First-principles data

MACE-MPA-0 (machine-learned potential) run on ScAlGa2O6 (Cm) finished: conventional cell volume (20 atoms) = 214.2 Å³
MS2 run on ZnCd2Se3 (I-4m2) finished: conventional cell volume = 316.7 Å³, number of formula units Z = 2, volume per atom = 26.39 Å³
r²SCAN run on Cd2SeTe (Pmn21) finished: conventional cell volume = 255.7 Å³, number of formula units Z = 2, volume per atom = 31.96 Å³
HSE run on SnNa2I4 (Cmmm) finished: conventional cell volume = 550.6 Å³, number of formula units Z = 2, volume per atom = 39.33 Å³
PET-OMat-S (machine-learned potential) run on PdYMg (P63/mmc) finished: conventional cell volume (6 atoms) = 131.2 Å³, volume per atom = 21.86 Å³
r2SCAN+D3(BJ)-ATM run on PtAu2 (Immm) finished: conventional cell volume (Z = 2) = 99.44 Å³
r²SCAN run on PdV (Pmma) finished: conventional cell volume = 55.64 Å³, number of atoms in the cell = 4, volume per atom = 13.91 Å³
LDA run on ZrTi2HfN4 (P3m1) finished: conventional cell volume = 82.17 Å³, number of atoms in the cell = 8, volume per atom = 10.27 Å³